Calculated properties

Calculations on PdNi (No. 12) with GGA-PBEsol yield a conventional cell volume of 100.9 Å³ and a number of formula units Z of 4. With HSE06+D3, we obtain for HgGa2Se4 (mercury gallium selenide) (No. 12) a volume of the unit cell (Z = 4) of 681.2 Å³. Calculations on HfTaC2 (No. 141) with r²SCAN yield a volume of the unit cell (16 atoms) of 187.4 Å³. With GGA-PBEsol, we obtain for Al4AsSe3 (No. 139) a cell volume V of 305.8 Å³ and a number of atoms in the cell of 16.